crystal  space group  system  theory  ω at 50% κph accumulation [1/cm]  ω at 90% κph accumulation [1/cm]
cadmium selenide  #176  at a temperature of 300 K  r2SCAN+rVV10  23  92
Ba3Al10GeO20  #12  at a temperature of 600 K  r2SCAN  55  399